Simulation summary

| formula | space group | functional | hole mass in the lightest direction [mₑ] | hole mass in the heaviest direction [mₑ] | holes' distance to the next band at their edge [eV] | electrons' least distance to the next band, among the states near their edge [eV] | holes' least distance to the next band, among the states near their edge [eV] |
|---|---|---|---|---|---|---|---|
| BeGeN2 | I-42d | a calculation of effective masses (r2SCAN on HSE06's structure, without spin-orbit coupling) | 0.80 | 0.95 | 0.00 | 0.00 | 0.00 |